Y5Ni2Si (space group I4/mcm) / r2SCAN meta-GGA / net magnetic moment: 0.00 μB per formula unit
TiV<sub>2</sub>B<sub>6</sub> (titanium vanadium boride) (space group P6/mmm) / r2SCAN meta-GGA / net magnetic moment: 0.00 μB per formula unit
half-Heusler PtHfGe / r2SCAN meta-GGA / net magnetic moment: 0.00 μB per formula unit
GaInMg<sub>12</sub>Li<sub>2</sub>S<sub>16</sub> (space group P4/mmm) / r2SCAN meta-GGA / net magnetic moment: 0.00 μB per formula unit
Cs2Ni2Cl3I3 (space group Cm) / DFT (PBE) (remark: another spin order may be lower) / net magnetic moment: 4.0 μB per formula unit
CuSnO<sub>2</sub> (copper tin oxide) (space group C2/m) / r2SCAN+D3(BJ)-ATM / net magnetic moment: 0.00 μB per formula unit
Sr16Cu8O23 (space group P-1) / r2SCAN+U / net magnetic moment: 0.00 μB per formula unit
zirconium oxynitrate (ZrO(NO<sub>3</sub>)<sub>2</sub>) (space group P2<sub>1</sub>/m) / r2SCAN+rVV10 / net magnetic moment: 0.00 μB per formula unit
Na8S3 (space group P-3m1) / DFT (PBEsol) / net magnetic moment: 0.00 μB per formula unit
Ta<sub>2</sub>CrC<sub>3</sub> (tantalum chromium carbide) (space group C2/m) / DFT (PBE) (remark: another spin order may be lower) / net magnetic moment: 2.09 μB per formula unit
NaHf<sub>2</sub>N<sub>3</sub> (sodium hafnium nitride) (space group P-3m1) / DFT (PBE) / net magnetic moment: 0.00 μB per formula unit
Sc-Co compound ScCo<sub>5</sub> (space group P6/mmm) / r2SCAN meta-GGA / net magnetic moment: 7.87 μB per formula unit
Hf-Cu-In compound HfCuIn (space group F-43m) / DFT (PBEsol) / net magnetic moment: 0.00 μB per formula unit
Li-Mg-In compound LiMgIn<sub>2</sub> (space group F-43m) / DFT (PBEsol) / net magnetic moment: 0.00 μB per formula unit
CuVO<sub>2</sub> (copper vanadium oxide) (space group P6<sub>3</sub>/mmc) / r2SCAN meta-GGA (remark: the magnetic order is undecided) / net magnetic moment: 0.00 μB per formula unit
Pt4Ni5 (space group I4/mmm) / DFT (PBEsol) / net magnetic moment: 4.40 μB per formula unit